Am1 Be2 O7 Si2 (Pmn21, No. 31) / r2SCAN shifted to the HSE06 gap / calculated E_onset − Eg 1.39 eV / direct absorption edge (α = 10 μm⁻¹) 4.31 eV / coefficient of direct absorption for 589 nm light 0.00 per μm / theoretical maximum power conversion efficiency of a 0.5 μm thick solar cell from direct absorption 1.0 %